{"formula": "tetragonal NaAu₅Zn", "sg": "I4̄m2, No. 119", "xc": "BLYP", "conventional cell volume [Å³]": 287.6, "number of formula units Z": 2, "volume per atom [Å³]": 20.54}
{"formula": "Cr3Si-type V₃Pt", "xc": "PBEsol", "unit-cell volume (8 atoms) [Å³]": 107.4}
{"formula": "tetragonal TaTi₂W₃", "sg": "P4/mmm, No. 123", "xc": "vdW-DF2", "conventional cell volume (Z = 1) [Å³]": 103.9}
{"formula": "SnSi3C2Ge2", "sg": "Cmm2", "xc": "r²SCAN", "conventional cell volume (16 atoms) [Å³]": 260.4, "volume per atom [Å³]": 16.27}
{"formula": "monoclinic In₂Ga₄N₄SbAs", "sg": "C2, No. 5", "xc": "PBEsol", "volume of the conventional unit cell [Å³]": 432.9, "number of atoms in the cell": 24}
{"formula": "ReO3-type CaHfF₆", "xc": "r²SCAN-L", "cell volume V (Z = 4) [Å³]": 609.0}
{"formula": "trigonal LiGeSbTe₃", "sg": "P3m1, No. 156", "xc": "r²SCAN+rVV10", "unit cell volume (Z = 1) [Å³]": 166.0}
{"formula": "tetragonal Ca₃Ga₂O₆", "sg": "I4/mmm, No. 139", "xc": "MACE-MPA-0 (machine-learned potential)", "cell volume V (Z = 2) [Å³]": 281.1}
{"formula": "Gd2Ag2In", "sg": "P4/mbm", "xc": "PBEsol", "unit cell volume (Z = 2) [Å³]": 236.1, "volume per atom [Å³]": 23.61}
{"formula": "orthorhombic Y₄NS₃", "sg": "Cmmm, No. 65", "xc": "PBEsol", "unit cell volume (Z = 2) [Å³]": 302.3, "volume per atom [Å³]": 18.89}
{"formula": "Hg4MgSeTe4", "sg": "I-4", "xc": "SevenNet-l3i5 (machine-learned potential)", "cell volume [Å³]": 705.1, "number of formula units Z": 2}
{"formula": "Mg5MnPt6", "sg": "Immm", "xc": "r²SCAN", "cell volume V (24 atoms) [Å³]": 368.9}
{"formula": "CoPtSi4", "sg": "I41/amd", "xc": "PBEsol", "unit cell volume [Å³]": 338.0, "number of formula units Z": 4}
{"formula": "NaCl2", "sg": "C2/m", "xc": "PBEsol", "cell volume (Z = 4) [Å³]": 297.2, "volume per atom [Å³]": 24.77}
{"formula": "W8Cr", "sg": "I4/mmm", "xc": "HSE06", "unit cell volume [Å³]": 276.7, "number of formula units Z": 2}
{"formula": "monoclinic Au₂SbSe", "sg": "Cm, No. 8", "xc": "r²SCAN", "unit cell volume [Å³]": 193.8, "number of formula units Z": 2}
{"formula": "monoclinic HfZnGa₂", "sg": "C2/m, No. 12", "xc": "r²SCAN+D3(BJ)-ATM", "conventional cell volume (8 atoms) [Å³]": 127.8, "volume per atom [Å³]": 15.97}
{"formula": "trigonal GaBP₂", "sg": "P3m1, No. 156", "xc": "SCAN", "unit cell volume [Å³]": 63.62, "number of atoms in the cell": 4}
{"formula": "trigonal Au₃Cu₃Sn₅Sb", "sg": "P3m1, No. 156", "xc": "PBEsol", "unit cell volume (12 atoms) [Å³]": 245.9, "volume per atom [Å³]": 20.49}
{"formula": "orthorhombic MgSnV₂O₈", "sg": "Amm2, No. 38", "xc": "LDA", "unit cell volume [Å³]": 275.2, "number of formula units Z": 2}
{"formula": "orthorhombic CoVO₄", "sg": "Cmmm, No. 65", "xc": "r²SCAN", "volume of the conventional unit cell (Z = 2) [Å³]": 109.0, "volume per atom [Å³]": 9.080}
{"formula": "tetradymite-type Sb2Te2Se", "sg": "R-3m", "xc": "r²SCAN+D4", "unit cell volume (hexagonal axes) [Å³]": 469.5, "number of formula units Z": 3}
{"formula": "tetragonal ZrTiPt₂Cu₂In₂", "sg": "P4̄m2, No. 115", "xc": "r²SCAN", "unit cell volume [Å³]": 132.3, "number of formula units Z": 1}
{"formula": "InScN2", "sg": "P3m1", "xc": "LAK", "unit cell volume [Å³]": 61.87, "number of formula units Z": 1}
{"formula": "γ-CsPbI3", "sg": "Pnma", "xc": "vdW-DF-cx", "unit cell volume (Z = 4) [Å³]": 926.4}
{"formula": "orthorhombic BiB₃O₆", "sg": "Pca2₁, No. 29", "xc": "r²SCAN", "unit cell volume [Å³]": 356.0, "number of formula units Z": 4}
{"formula": "perovskite SrIrO₃", "xc": "PBEsol", "cell volume V [Å³]": 242.0, "number of formula units Z": 4}
{"formula": "RuPt", "sg": "P-6m2", "xc": "PET-OMat-S (machine-learned potential)", "conventional cell volume (Z = 1) [Å³]": 29.40}
{"formula": "trigonal HfRuI₆", "sg": "P3̄1m, No. 162", "xc": "vdW-DF", "cell volume V (Z = 1) [Å³]": 326.0}
{"formula": "hexagonal Hf₃Co₂Zn₃", "sg": "P6̄2m, No. 189", "xc": "r²SCAN", "volume of the conventional unit cell [Å³]": 129.2, "number of atoms in the cell": 8, "volume per atom [Å³]": 16.15}
{"formula": "hexagonal CuSnO₂", "sg": "P6₃/mmc, No. 194", "xc": "LDA", "remark": "doubtful", "volume of the conventional unit cell (8 atoms) [Å³]": 100.1}
{"formula": "orthorhombic Hg₅SnSe₄Te₂", "sg": "Pmm2, No. 25", "xc": "PET-MAD-S 1.6 (machine-learned potential)", "volume of the unit cell (12 atoms) [Å³]": 318.6}